First-principles data

r2SCAN gives USbS (P4/nmm, No. 129) an E_above_hull of 0.0 meV atom⁻¹, a cohesive energy Ec of 4.96 eV per atom, a DOS at the Fermi level of 0.50 per eV per atom, a bare Sommerfeld coefficient of 3.54 mJ/(mol K²), a density ρ of 8.77 g cm⁻³ and a formation enthalpy with spin-orbit coupling of -1.275 eV per atom. r2SCAN predicts that Sc3HfGa4 (Pmma) has an E_above_hull of 113 meV atom⁻¹, a cohesive energy Ec of 4.28 eV per atom, a DOS at the Fermi level of 0.50 per eV per atom, a bare Sommerfeld coefficient of 9.36 mJ/(mol K²), a density ρ of 6.67 g cm⁻³ and a formation enthalpy with spin-orbit coupling of -0.551 eV per atom. r2SCAN gives Ga4PdRh3Y2 (P-4m2, No. 115) an E_above_hull of 23 meV atom⁻¹, a cohesive energy Ec of 4.86 eV per atom, a DOS at the Fermi level of 0.49 per eV per atom, a bare Sommerfeld coefficient of 11.7 mJ/(mol K²) and a density ρ of 8.13 g cm⁻³. r2SCAN+U+rVV10 gives Mn2CuRb3Br9 (P-3m1, No. 164) an E_above_hull of 24 meV atom⁻¹, a DOS at the Fermi level of 0.14 per eV per atom, a bare Sommerfeld coefficient of 4.8 mJ/(mol K²) and a density ρ of 4.42 g cm⁻³. r2SCAN predicts that TiTaNbIr (F-43m) has an E_above_hull of 50 meV atom⁻¹, a cohesive energy Ec of 7.07 eV per atom, a DOS at the Fermi level of 0.74 per eV per atom, a bare Sommerfeld coefficient of 6.92 mJ/(mol K²), a density ρ of 13.22 g cm⁻³ and a formation enthalpy with spin-orbit coupling of -0.536 eV per atom. r2SCAN gives La3RhGa3Ge2 (P-62m) an E_above_hull of 59 meV atom⁻¹, a cohesive energy Ec of 4.56 eV per atom, a DOS at the Fermi level of 0.41 per eV per atom, a bare Sommerfeld coefficient of 8.73 mJ/(mol K²) and a density ρ of 7.17 g cm⁻³. r2SCAN predicts that Bi3ZnPd12 (P4/mmm, No. 123) has an E_above_hull of 3 meV atom⁻¹, a cohesive energy Ec of 3.87 eV per atom, a DOS at the Fermi level of 0.25 per eV per atom, a bare Sommerfeld coefficient of 9.3 mJ/(mol K²), a density ρ of 12.35 g cm⁻³ and a formation enthalpy with spin-orbit coupling of -0.230 eV per atom. r2SCAN predicts that CrCuSe4 (P21/c, No. 14) has an E_above_hull of 58 meV atom⁻¹, a cohesive energy Ec of 3.31 eV per atom, a DOS at the Fermi level of 0.26 per eV per atom, a bare Sommerfeld coefficient of 3.60 mJ/(mol K²) and a density ρ of 6.18 g cm⁻³. r2SCAN predicts that Mn12Rh4N (P2/m) has an E_above_hull of 15 meV atom⁻¹, a cohesive energy Ec of 4.21 eV per atom, a DOS at the Fermi level of 0.44 per eV per atom, a bare Sommerfeld coefficient of 17.7 mJ/(mol K²) and a density ρ of 7.78 g cm⁻³. r2SCAN predicts that GaAg2Y3 (P-3m1, No. 164) has an E_above_hull of 23 meV atom⁻¹, a cohesive energy Ec of 3.94 eV per atom, a DOS at the Fermi level of 0.69 per eV per atom, a bare Sommerfeld coefficient of 9.84 mJ/(mol K²) and a density ρ of 6.48 g cm⁻³. r2SCAN+rVV10 gives PbTe3 (Im-3m) an E_above_hull of 72 meV atom⁻¹, a cohesive energy Ec of 2.83 eV per atom, a DOS at the Fermi level of 0.36 per eV per atom, a bare Sommerfeld coefficient of 3.36 mJ/(mol K²), a density ρ of 7.38 g cm⁻³ and a formation enthalpy with spin-orbit coupling of -0.134 eV per atom. r2SCAN+rVV10 predicts that InBaGe2Se6 (C2/c, No. 15) has an E_above_hull of 105 meV atom⁻¹, a cohesive energy Ec of 3.68 eV per atom, a DOS at the Fermi level of 0.23 per eV per atom, a bare Sommerfeld coefficient of 5.5 mJ/(mol K²) and a density ρ of 5.14 g cm⁻³.